crystal & symmetry & theory & mean Bader basin volume (Cd) [Å³] & mean Bader basin volume (Pt) [Å³] & mean Bader basin volume (F) [Å³] \\
\hline
CdPtF6 & R-3 & r2SCAN & 14.3 & 12.1 & 14.0 \\